Calculated properties

TiNbBi intermetallic (space group #129) by r2SCAN -> volume 19.7 Å³/atom
CrB-type CoY(0 1 0) slab by r2SCAN -> r2SCAN-calculated oxygen adsorption energy ΔE_O -2.26 eV, r2SCAN-calculated carbon adsorption energy ΔE_C 1.78 eV, r2SCAN-calculated ΔΔE_ads(C − O) 4.032 eV
Pb₂HfTiSe₆ (lead hafnium titanium selenide) (space group #2) by PET-MAD-S 1.6 (machine-learned potential) -> θ_D^el 149.1 K
LaNi₂Al₉ intermetallic (space group #191) by r2SCAN -> real permittivity ε′ at 633 nm -6.8, absorptive part ε_2 of the complex permittivity for 633 nm light 31
K₃Co₂TaN₄ (potassium cobalt tantalum nitride) (space group #2) by r2SCAN -> maximum on-site magnetic moment 1.50 μ_B, magnetisation μ_0M 0.00 T, energetic preference for ferromagnetism over the lowest-lying alternative ordering -56 meV per magnetic atom
TlIn₅P₆ (thallium indium phosphide) (space group #157), bands: hse06, direction: fastest, kelvin: 300, field: 100, length: 50, alpha: 1.11 by ensemble Monte Carlo (on r2SCAN's valleys corrected by HSE06, with an input set by hand) (remark: with an input chosen by hand) -> electron peak velocity v_peak 2.64 10⁷ cm/s, field E at which electron v_d reaches 90% of v_max 6.6 kV/cm, field E_peak of maximum electron drift velocity 8.9 kV/cm, percentage fall in electron velocity from its maximum on doubling the field 41 %, electron drift velocity v_d at E = 100 kV/cm 0.68 10⁷ cm/s, average carrier energy for electrons under a 100 kV/cm applied field 0.783 eV
C₁₃H₁₆N₂O₂S (space group #2) by r2SCAN+rVV10 -> C11 17.2 GPa, C12 6.3 GPa, C13 17.6 GPa, C22 21.3 GPa, C23 10.5 GPa, C33 50.0 GPa
Sr4Se3S (space group P4/mmm), Sr vacancy, site 1b at 0 0 0.5 by r2SCAN+rVV10 with HSE06 band edges -> luminescence band width at room temperature for capture of an electron by the defect with charge -1 0.39 eV
Bi₂O₅S (space group #1) by r2SCANh -> ion-clamped dielectric constant 4.83, frequency of the lowest-lying optic mode at the zone centre 62 cm⁻¹, frequency of the highest optical mode at the Γ point (LO–TO splitting included) 1092 cm⁻¹
Gd2B4O9 (space group P-1) by r2SCAN -> paramagnetic Curie–Weiss temperature -3.0 K
Ca2AgAuP2 (space group C2/m) by PET-MAD-S 1.6 (machine-learned potential) -> volume 20.8 Å³/atom
Ca₃AlO (calcium aluminum oxide) (space group #221), Va_O (q = 0), in the oxygen-rich limit by r2SCAN -> formation enthalpy 6.64 eV
CaCuGeH (space group P4/nmm) by BEEF-vdW -> E_form -0.36 eV/atom
PdPt₇Bi₂P₂ (palladium platinum bismuth phosphide) (space group #139) by r2SCAN (remark: metallic, and in good metals electrons carry most of the heat) -> Pugh's ratio B/G 3.29, longitudinal wave speed c_L 3.87 km/s, shear-wave speed c_s 1.80 km/s, Debye sound velocity v_D 2.03 km/s, T_D 227 K, κ_L,min 0.59 W/mK
ordered Na₀.₆₂₅Li₀.₃₇₅Cl (space group #166) by r2SCAN -> principal EFG component V_zz at the Li site 0.015 ×10²¹ V/m², Li quadrupolar asymmetry parameter η_Q 0.98, Li NQCC (absolute value) 0.014 MHz, highest pure quadrupole resonance frequency of lithium 0.008 MHz
La₂Co₂SnSi (lanthanum cobalt tin silicide) (space group #99) by r2SCAN -> ρλ along the worst axis 72.1 ×10⁻¹⁶ Ω m², spin polarisation of the current 21 %
LaY₆LuSi₈ (lanthanum yttrium lutetium silicide) (space group #8) by PET-OMat-S (machine-learned potential) -> polycrystalline shear wave velocity 3.391 km/s, θ_D^el 398.0 K
AlBN₂ (space group #115), at a pressure of 2.5 GPa by PBEsol -> lowest optical-branch frequency at the BZ center (negative for an imaginary mode) 229.4 cm⁻¹, directionally averaged lattice thermal conductivity κ_L at room temperature 138.9 W/mK, κ_L perpendicular to c at room temperature 160.6 W/mK, lattice thermal conductivity κ_L along c at room temperature 95.61 W/mK, Tr(κ_L)/3 at room temperature with zero isotopic mass variance 142.6 W/mK
YSi3N5 (space group P212121), Si on N's site, site 4a at 0.18 0.7 0.7, in the growth that favours it most by r2SCAN with HSE06 band edges (remark: further charges may be stable) -> formation energy (E_F = E_g/2) 4.12 eV
chalcopyrite ZnSiP2 (space group I-42d), at 300 K by r2SCAN -> a-axis phonon thermal conductivity κ_ph 28 W/mK, b-axis lattice thermal conductivity 28 W/mK, κ_ph ∥ c 28 W/mK
Co₈Pt₃ intermetallic (space group #12), (1 1 3) surface, Co₈Pt₃-terminated, with Co₈Pt₃ beneath by r2SCAN -> half the trace of the surface stress tensor (tensile positive) 2.6 N/m
Rb₃Li₂UBr₉ (rubidium lithium uranium bromide) (space group #164) by r2SCAN+U -> average Bader charge of Rb 0.89 e, average Bader charge of Li 0.91 e, average Bader charge of U 2.24 e, average Bader charge of Br -0.75 e
Li₄MnH₆ (lithium manganese hydride) (space group #229) by r2SCAN -> average QTAIM atomic volume of Li 3.8 Å³, average QTAIM atomic volume of Mn 12.1 Å³, average QTAIM atomic volume of H 12.1 Å³
Ag4ICl3 (space group Pm-3m) by PET-OMAD-S (machine-learned potential) -> θ_D^el 149.0 K
LiPd₂Al₄ intermetallic (space group #227) by r2SCAN -> total magnetic moment per atom 0.00 Bohr magnetons per atom
chalcopyrite BeP₂Si, at 600 kelvin by r2SCAN -> median MFP of heat-carrying phonons 240 nm, median v_g of heat-carrying phonons 4.7 km/s, median lifetime of the phonons responsible for heat conduction 43 ps
Ba₂HfSnO₆ (barium hafnium tin oxide) (space group #225) by r2SCAN -> total magnetic moment per atom 0.00 Bohr magnetons per atom
ordered MgSe₀.₆Te₀.₄ (space group #44) by PBEsol+D3(BJ) -> E_form -1.02 eV/atom
AlB₃PSb₃ (space group #160) by r2SCAN -> average DOS within approximately ±0.2 eV of the Fermi level 0.168 states/eV per atom
BaCa₂LaRu intermetallic (space group #123) by r2SCAN -> E_form -0.06 eV/atom
Li2CuAs (space group P63/mmc) by r2SCAN -> principal EFG component V_zz at the Li site 0.00 ×10²¹ V/m², principal EFG component V_zz at the Cu site 8.29 ×10²¹ V/m², Cu quadrupolar asymmetry parameter η_Q 0.00, Cu NQCC (absolute value) 44.1 MHz, highest pure quadrupole resonance frequency of copper 22.0 MHz, principal EFG component V_zz at the As site -1.47 ×10²¹ V/m²
I₃P (space group #162) by r2SCAN+rVV10 -> electron density-of-states effective mass 2.2 m_e, conduction-band effective DOS at room temperature 8.4e+19 per cm³, energy offset of the second conduction band from the first 0.00 eV, hole effective mass m_h* 1.1 m_e, m_dh* 3.8 m_e, N_v at room temperature 1.8e+20 per cm³